Calculated properties

Task: estimate the HISS result for ZrNb2Pd3Zn6 (space group Imm2).
Answer: unit cell volume (24 atoms) 370.1 Å³